Crystal & Symmetry & Functional & Result \\
\hline
MoSn2S6 (molybdenum tin sulfide) & R-3 & LDA & unit cell volume (hexagonal axes) 542.7 Å³; number of atoms in the cell 27 \\
HfZrSn2As2 (hafnium zirconium tin arsenide) & P4mm & optPBE-vdW & unit cell volume 132.9 Å³; number of formula units Z 1 \\
intermetallic La4Ni3Zn5 & Pm & PBE & unit cell volume (12 atoms) 246.7 Å³; volume per atom 20.56 Å³ \\
intermetallic LaIrAl4 & Cmcm & r2SCAN & unit cell volume 468.2 Å³; number of formula units Z 4; volume per atom 19.51 Å³ \\
Li2Cs2SSe & P4mm & HSE06 & unit cell volume 166.0 Å³; number of formula units Z 1 \\
Zr2Zn & I4/mmm & r2SCAN+rVV10 & unit cell volume 121.1 Å³; number of formula units Z 2 \\
CdCoO3 (cadmium cobalt oxide) & Pm-3m & PET-OMat-S (machine-learned potential) & unit cell volume 54.44 Å³; number of atoms in the cell 5 \\
intermetallic LaAu & Pnma & r2SCAN & unit cell volume (Z = 4) 220.9 Å³ \\
Sn3C2Ge & I-4m2 & PBEsol & unit cell volume 236.6 Å³; number of formula units Z 2; volume per atom 19.71 Å³ \\
Al7P5Sb2 & R3m & PBEsol & unit cell volume (hexagonal axes) 953.7 Å³; number of formula units Z 3 \\
HfPd2P2 (hafnium palladium phosphide) & P-3m1 & r2SCAN & unit cell volume 81.64 Å³; number of atoms in the cell 5; volume per atom 16.33 Å³ \\
intermetallic Zr3TaPt4Pd8 & I4/mmm & EAM (force field) & unit cell volume 540.4 Å³; number of atoms in the cell 32 \\
pseudo-hollandite Cr5TlSe8 & - & OFR2 & unit cell volume (Z = 2) 567.6 Å³ \\
Pt2Ti2GeSi & P-4m2 & r2SCAN & unit cell volume 103.2 Å³; number of formula units Z 1 \\
TaC & P-62m & PBEsol & unit cell volume 71.52 Å³; number of atoms in the cell 6 \\
Lu4GeMo3O14 & R3 & r2SCAN+U & unit cell volume (hexagonal axes, Z = 3) 779.5 Å³ \\
intermetallic Zn2LaCu & F-43m & PBEsol & unit cell volume 298.3 Å³; number of formula units Z 4 \\
Co3NiSi4 (cobalt nickel silicide) & R3 & GFN1-xTB (tight binding) & unit cell volume (hexagonal axes) 280.5 Å³; number of atoms in the cell 24 \\
ordered Ga0.25Al0.75P0.75Sb0.25 & Cm & r2SCAN+SOC & unit cell volume (16 atoms) 360.1 Å³; volume per atom 22.51 Å³ \\
intermetallic Sc3Fe2RuGa9 & P4/mmm & r2SCAN & unit cell volume (Z = 1) 235.5 Å³; volume per atom 15.70 Å³ \\
SrPt2SnGe (strontium platinum tin germanide) & P4/nmm & r2SCAN & unit cell volume 212.3 Å³; number of formula units Z 2 \\
BaMgHgP (barium magnesium mercury phosphide) & P4/nmm & r2SCAN+rVV10 & unit cell volume 219.3 Å³; number of formula units Z 2 \\
Tl2CdSnS4 (thallium cadmium tin sulfide) & I-42m & r2SCAN & unit cell volume 419.4 Å³; number of atoms in the cell 16 \\
SnSiGe2O8 & P-1 & MS2 & unit cell volume 115.9 Å³; number of formula units Z 1 \\
ordered WTiSe3.5Te0.5 & P3m1 & rev-vdW-DF2 & unit cell volume (12 atoms) 261.3 Å³ \\
LaNbO4 (lanthanum niobium oxide) & P-4m2 & PBEsol & unit cell volume (Z = 1) 74.03 Å³ \\
Ni4GeSi & P-6m2 & PBEsol & unit cell volume 66.21 Å³; number of formula units Z 1 \\
TaCoNi & I4mm & PET-OMat-S (machine-learned potential) & unit cell volume 78.90 Å³; number of atoms in the cell 6 \\
TiNbC2 (titanium niobium carbide) & P4/mmm & PBEsol & unit cell volume 42.02 Å³; number of atoms in the cell 4 \\
15R-ZnS & R3m & Stillinger-Weber (force field) & unit cell volume (hexagonal axes, Z = 15) 592.2 Å³ \\
Pd4SiGe & Imma & HSE06 & unit cell volume (24 atoms) 358.3 Å³ \\
CuSbTe2 & R3m & optB88-vdW & unit cell volume (hexagonal axes) 398.9 Å³; number of formula units Z 3 \\